Task: estimate the PBEsol on HSE06 bands + spin-orbit coupling result for holes in GeS2 [I-42d, tetragonal] (remark: The power factor isn't converged with the carriers' mesh of wavevectors).
Answer: m*_DOS (all valleys, 300 K) 0.94 m_0, effective density of states N_eff at room temperature 2.3 ×10¹⁹ per cm³, S (model, 1e18 cm⁻³, 300 K) 450 uV/K, highest model-predicted power factor (PF) at room temperature 3.7 μW/(cm K²), electronic contribution to the dielectric constant 5.10 and static dielectric constant ε0 8.2